Crystal; Symmetry; Theory; Result
Au5As3; Amm2; r²SCAN; "mean Au Bader volume 20.0 Å^3; mean As Bader volume 18.7 Å^3"
La2MgIn2; C2/m; r²SCAN; "mean La Bader volume 28.4 Å^3; mean Mg Bader volume 10.1 Å^3; mean In Bader volume 42.5 Å^3"